Computed values

Crystal & Symmetry & Case & Method & Remark & Highest-frequency Γ mode without LO–TO splitting [cm⁻¹] \\
\hline
rhombohedral Cl6 Pt1 Sr1 & #166 & - & r2SCAN+rVV10 & has imaginary modes; without LO-TO splitting & 365 \\
trigonal Nb1 Pt1 S2 Se2 & #164 & - & optB88-vdW & without LO-TO splitting & 349 \\
orthorhombic Ag1 Cs1 Rb1 Sb1 & #40 & - & DFT (PBEsol) & without LO-TO splitting & 193 \\
In2Ga2N3Sb & R3m & at 8 GPa & DFT (PBEsol) & without LO-TO splitting & 665 \\